Y3Sc2Sn3 (space group P63/mcm, #193), tin-119 Mössbauer spectra by DFT-r2SCAN → Sn IS vs. CaSnO3 or SnO2 1.78 mm/s, Mössbauer quadrupole splitting of tin -0.97 mm/s, V_zz at the Sn nucleus 11.1 ×10²¹ V/m², tin electric field gradient (EFG) asymmetry parameter 0.55
Y4N3 (space group R-3m, #166) by r²SCAN+rVV10 → occupation n_4d per Y atom 1.6, occupied Y 4d band center relative to the Fermi level -2.99 eV, occupation n_2p per N atom 4.1, occupied N 2p band center relative to the Fermi level -3.72 eV